formula & symmetry & case & method & result & experiment \\
\hline
Pd2Au5Zn5 & C2/m & - & r2SCAN & energy above the convex hull 43 meV atom⁻¹; cohesive energy (E_coh) 3.01 eV/atom; D(EF) 0.29 per eV per atom; unrenormalised electronic heat capacity coefficient 8.4 mJ/(mol K²); ρ_calc 13.48 g/cm3; formation enthalpy with spin-orbit coupling -0.291 eV/atom & - \\
Nb3CrAl2B2 & P3m1 & - & PBEsol+DMFT & electronic heat capacity coefficient 11.784 mJ/(mol K²) & - \\
ZrTiNiSi3 & Amm2 & - & PBEsol+DMFT & electronic heat capacity coefficient 12.810 mJ/(mol K²) & - \\
Rb2MgFeH6 & P-3m1 & - & r2SCAN & Cv (T = 50 K) 45 J/(mol K); Cv (T = 100 K) 72 J/(mol K); Cv (T = 200 K) 102 J/(mol K); Cv (T = 298 K) 129 J/(mol K); Cv (T = 600 K) 190 J/(mol K); Cv (T = 1000 K) 222 J/(mol K) & - \\
ε1-Cu3Ge & Pmmn & - & r2SCAN, harmonic & upper-to-lower edge frequency ratio of the lowest phonon band gap (r2SCAN, 1 if no gap) 1; zero-point energy (r2SCAN) 27.1 meV atom⁻¹; r2SCAN vibrational entropy at 298 K 142.8 J/(mol K) & - \\
Nb12Bi3Sb & Pmmm & - & r2SCAN & energy above the convex hull 1 meV atom⁻¹; cohesive energy (E_coh) 5.54 eV/atom; D(EF) 0.32 per eV per atom; unrenormalised electronic heat capacity coefficient 12.0 mJ/(mol K²); ρ_calc 10.19 g/cm3; formation enthalpy with spin-orbit coupling -0.097 eV/atom & - \\
Fe3Al2Si4 & Cmcm & - & r2SCAN & heat capacity at constant pressure (T = 300 K) 191.7 J/(mol K); specific heat (300 K) 0.573 J/g·K; electronic part of the specific heat 1.8 J/(mol K) & - \\
Sc2MnPdC & P4/mmm & - & r2SCAN & energy above the convex hull 0.0 meV atom⁻¹; cohesive energy (E_coh) 5.22 eV/atom; D(EF) 0.44 per eV per atom; unrenormalised electronic heat capacity coefficient 5.15 mJ/(mol K²); ρ_calc 5.59 g/cm3 & - \\
SrIn7 & Fm-3m & - & r2SCAN & energy above the convex hull 87 meV atom⁻¹; cohesive energy (E_coh) 2.50 eV/atom; D(EF) 0.53 per eV per atom; unrenormalised electronic heat capacity coefficient 9.92 mJ/(mol K²); ρ_calc 6.75 g/cm3 & - \\
Co2FeGeO6 & R3 & - & r2SCAN+U & Cv (T = 50 K) 13 J/(mol K); Cv (T = 100 K) 55 J/(mol K); Cv (T = 200 K) 135 J/(mol K); Cv (T = 298 K) 181 J/(mol K); Cv (T = 600 K) 228 J/(mol K); Cv (T = 1000 K) 241 J/(mol K) & - \\
Na6CdSn2 & C2/m & - & r2SCAN & energy above the convex hull 2 meV atom⁻¹; cohesive energy (E_coh) 1.80 eV/atom; D(EF) 0.05 per eV per atom; unrenormalised electronic heat capacity coefficient 0.99 mJ/(mol K²); ρ_calc 3.09 g/cm3; formation enthalpy with spin-orbit coupling -0.237 eV/atom & - \\
A15 Mo3Ga & Pm-3n & - & PBEsol & orientation-averaged linear thermal expansion coefficient αL(300 K) 6.248 ppm/°C; macroscopic Grüneisen parameter at room temperature 1.791; Cp at room temperature 94.24 J/(mol K); entropy S at T = 298.15 K 112.48 J/(mol K) & - \\
TiVP & P-62m & - & PBEsol+DMFT & electronic heat capacity coefficient 12.576 mJ/(mol K²) & - \\
Ba2ScHfO6 & Fm-3m & - & r2SCAN & lowest optical-branch frequency at the BZ center (negative for an imaginary mode) 95.93 cm-1; orientation-averaged linear thermal expansion coefficient αL(300 K) 7.265 ppm/°C; macroscopic Grüneisen parameter at room temperature 1.306; Cp at room temperature 217.1 J/(mol K); entropy S at T = 298.15 K 261.2 J/(mol K) & - \\
MgIr2CoC & P4/mmm & - & PBEsol+DMFT & electronic heat capacity coefficient 14.335 mJ/(mol K²) & - \\
wurtzite gallium(III) phosphide (GaP) & P63mc & - & PET-OMAD-S (machine-learned potential) & entropy S at T = 298.15 K 54.72 J/(mol K) & GaP (cubic, F-43m): standard entropy = 52.3 J/(mol K) (298 K) \\
RhSnBi & F-43m & - & r2SCAN & energy above the convex hull 122 meV atom⁻¹; cohesive energy (E_coh) 3.87 eV/atom; D(EF) 0.58 per eV per atom; unrenormalised electronic heat capacity coefficient 4.08 mJ/(mol K²); ρ_calc 10.27 g/cm3; formation enthalpy with spin-orbit coupling -0.166 eV/atom & - \\
NaSrRu2O8 & I-4 & - & r2SCAN & energy above the convex hull 25 meV atom⁻¹; cohesive energy (E_coh) 4.67 eV/atom; D(EF) 0.39 per eV per atom; unrenormalised electronic heat capacity coefficient 10.9 mJ/(mol K²); ρ_calc 4.31 g/cm3 & - \\
V5Mn6Al & Immm & - & r2SCAN & energy above the convex hull 0.0 meV atom⁻¹; cohesive energy (E_coh) 4.14 eV/atom; D(EF) 0.45 per eV per atom; unrenormalised electronic heat capacity coefficient 12.8 mJ/(mol K²); ρ_calc 6.35 g/cm3 & - \\
LiPuAsO & P4/nmm & - & r2SCAN & cohesive energy (E_coh) 4.62 eV/atom; D(EF) 0.39 per eV per atom; unrenormalised electronic heat capacity coefficient 3.72 mJ/(mol K²); ρ_calc 8.49 g/cm3; formation enthalpy with spin-orbit coupling -2.002 eV/atom & - \\
Sc2CrMnCSi2 & Cm & Cm order with 100% unlike pairs & PBEsol+DMFT & electronic heat capacity coefficient 14.056 mJ/(mol K²) & - \\
lithium tellurite (Li2TeO3) & C2/c & - & r2SCAN+rVV10 & Cv (T = 50 K) 18.6 J/(mol K); Cv (T = 100 K) 43.2 J/(mol K); Cv (T = 200 K) 85.8 J/(mol K); Cv (T = 298 K) 110.4 J/(mol K); Cv (T = 600 K) 136.8 J/(mol K); Cv (T = 1000 K) 144.6 J/(mol K) & - \\
YTiGe3 & P63/mmc & - & r2SCAN & energy above the convex hull 34 meV atom⁻¹; cohesive energy (E_coh) 4.73 eV/atom; D(EF) 0.24 per eV per atom; unrenormalised electronic heat capacity coefficient 2.90 mJ/(mol K²); ρ_calc 6.11 g/cm3 & - \\
ZnSc4Se3 & Cmmm & - & r2SCAN & energy above the convex hull 45 meV atom⁻¹; cohesive energy (E_coh) 4.58 eV/atom; D(EF) 0.33 per eV per atom; unrenormalised electronic heat capacity coefficient 6.16 mJ/(mol K²); ρ_calc 4.90 g/cm3 & - \\